Simulation summary

[MACE-MPA-0 (machine-learned potential)] Au3Ag3Sn2 (Pmm2): unit-cell volume (8 atoms) = 156.5 Å³
[r2SCANh] O32SiSn16Ti7 (I222, #23): unit-cell volume (Z = 2) = 1687 Å³
[DFT (r2SCAN)] CoNiSc3 (Pmmn, #59): unit-cell volume (10 atoms) = 176.8 Å³, volume per atom = 17.68 Å³
[DFT (r2SCAN)] YP2O6F (Cmcm): unit-cell volume = 524.4 Å³, number of atoms in the cell = 40, volume per atom = 13.11 Å³
[DFT (PBEsol)] Ge2MgMnN4 (Cm, #8): unit-cell volume (16 atoms) = 209.0 Å³
[DFT (PBEsol)] FeCoPdMn (Pmmm): unit-cell volume (Z = 1) = 50.70 Å³
[DFT (r2SCAN)] Ge2ScY2 (P4/mbm, #127): unit-cell volume (10 atoms) = 229.3 Å³
[DFT (PBE)] ilmenite BiNaO3: unit-cell volume (hexagonal axes) = 454.2 Å³, number of atoms in the cell = 30
[MACE-MPA-0 (machine-learned potential)] Au2Bi2CsK3 (Pm, #6) (remark: doubtful: it relaxed to a cell whose proportions differ from the given one's by over 8%): unit-cell volume = 313.1 Å³, number of formula units Z = 1, volume per atom = 39.13 Å³
[PET-OMAD-S (machine-learned potential)] Al2BNP2 (Cm, #8): unit-cell volume = 165.8 Å³, number of atoms in the cell = 12
[DFT (PBEsol)] C54 Si2Ti (Fddd, #70): unit-cell volume = 331.1 Å³, number of atoms in the cell = 24
[rev-vdW-DF2] ClHSSn (R3m, #160) (remark: doubtful: it relaxed to a cell whose proportions differ from the given one's by over 8%): unit-cell volume (hexagonal axes) = 216.8 Å³, number of formula units Z = 3
[DFT (r2SCAN)] InPtZr (P63/mmc, #194): unit-cell volume = 116.3 Å³, number of atoms in the cell = 6
[DFT (PBE)] AlB2-type TaB2 (P6/mmm): unit-cell volume (Z = 1) = 27.70 Å³
[DFT (r2SCAN)] ZrPSe (P4/nmm): unit-cell volume (Z = 2) = 122.1 Å³, volume per atom = 20.35 Å³
[vdW-DF2] Ni (Fm-3m): unit-cell volume (4 atoms) = 47.20 Å³
[HSE12s] MgRh4Zn3Zr4 (I4mm, #107): unit-cell volume = 400.5 Å³, number of atoms in the cell = 24
[DFT (r2SCAN)] Pt2AuCu (R-3m): unit-cell volume (hexagonal axes) = 179.9 Å³, number of formula units Z = 3
[DFT (r2SCAN)] CuPtTb2 (P21/m, #11): unit-cell volume (Z = 2) = 174.7 Å³
[DFT (r2SCAN)] Nb3Bi (Pm-3n): unit-cell volume = 153.6 Å³, number of atoms in the cell = 8
[PBE+D3(BJ)] AlBN2 (R3): unit-cell volume (hexagonal axes, 36 atoms) = 388.1 Å³
[DFT (PBEsol)] Au3BiTe4 (C2/m, #12): unit-cell volume (Z = 2) = 419.7 Å³
[DFT (PBE)] ordered GaAs0.5P0.5 (P21/m, #11): unit-cell volume (16 atoms) = 360.1 Å³
[r2SCAN+U] KPuO3Cl (Cmcm): unit-cell volume (Z = 4) = 481.7 Å³, volume per atom = 20.07 Å³
[rev-vdW-DF2] AuY2Zn (Fm-3m, #225): unit-cell volume = 361.7 Å³, number of atoms in the cell = 16
[r2SCAN+U] Pb2Mn3O8 (C2/m): unit-cell volume = 346.8 Å³, number of formula units Z = 2
[r2SCAN+rVV10] ilmenite-type MnNiO3: unit-cell volume (hexagonal axes) = 276.4 Å³, number of atoms in the cell = 30
[PET-OMAD-S (machine-learned potential)] AlAu3LaSi (P2/m, #10): unit-cell volume (6 atoms) = 113.8 Å³, volume per atom = 18.97 Å³
[PET-OMat-S (machine-learned potential)] AsGaIn4N4 (Cm, #8): unit-cell volume (20 atoms) = 343.2 Å³
[DFT (PBEsol)] Cd2HgTe4Zn (P3m1, #156): unit-cell volume = 261.4 Å³, number of atoms in the cell = 8
[DFT (r2SCAN)] KTaSiO5 (C2/c): unit-cell volume = 417.0 Å³, number of formula units Z = 4
[r2SCAN+U] Rb2MnPtF6 (I4/mmm): unit-cell volume = 344.4 Å³, number of formula units Z = 2